When cubic FeVSb (F4̄3m, cubic) is calculated with r2SCAN meta-GGA, the cell volume (Z = 4) is 200.9 Å³.
When tetragonal AlAuTi (I4mm, tetragonal) is calculated with r2SCAN meta-GGA, the cell volume is 96.96 Å³, the number of atoms in the cell is 6 and the volume per atom is 16.16 Å³.
We ran PBE+D3(BJ) on orthorhombic ReMoS₃Se (Pmn2₁, orthorhombic) and found that its cell volume is 211.4 Å³, its number of formula units Z is 2 and its volume per atom is 17.61 Å³.
When cubic boron phosphide (Fm3̄m, cubic) is calculated with GFN1-xTB (tight binding), the cell volume (8 atoms) is 84.60 Å³.
When monoclinic RbAsCl₄ (P2₁/c, monoclinic) is calculated with r2SCAN+rVV10, the cell volume (Z = 4) is 733.7 Å³ and the volume per atom is 30.57 Å³.
When tetragonal perovskite potassium chromium trifluoride is calculated with GGA-PBEsol, the cell volume is 280.1 Å³ and the number of atoms in the cell is 20.
We ran PET-OMat-S (machine-learned potential) on cubic Ti₃Sb (Pm3̄n, cubic) and found that its cell volume is 142.0 Å³ and its number of atoms in the cell is 8.
When cubic GaFeCo₂ (Fm3̄m, cubic) is calculated with vdW-DF2, the cell volume is 200.8 Å³, the number of formula units Z is 4 and the volume per atom is 12.55 Å³.
When hexagonal Ir₃LaSi₂ (P6/mmm, hexagonal) is calculated with r2SCAN meta-GGA, the cell volume (Z = 1) is 100.8 Å³.
When GdPt2In7 (I4/mmm) is calculated with r2SCAN meta-GGA, the cell volume is 458.8 Å³ and the number of formula units Z is 2.
We ran r2SCAN+rVV10 on monoclinic NiTaNa₂Se₄ (C2/c, monoclinic) and found that its cell volume is 821.4 Å³ and its number of atoms in the cell is 32.
When Zr2CuAs2 (P63/mmc) is calculated with GGA-PBEsol, the cell volume (Z = 2) is 174.8 Å³.
We ran r2SCAN meta-GGA on cubic Ga₁₆Ru₇Zr₆ (Fm3̄m, cubic) and found that its cell volume is 1871 Å³ and its number of formula units Z is 4.
When tetragonal CaBaOSe (P4/mmm, tetragonal) is calculated with CHGNet 0.3.0 (machine-learned potential), the cell volume is 101.6 Å³ and the number of atoms in the cell is 4.
When rhombohedral AsGaCl₆ (R3̄, rhombohedral) is calculated with SevenNet-0 (machine-learned potential), the cell volume (hexagonal axes, 24 atoms) is 598.9 Å³.
We ran r2SCAN meta-GGA on monoclinic MoIr₂CrO₁₀ (Pc, monoclinic) and found that its cell volume is 298.2 Å³ and its number of formula units Z is 2.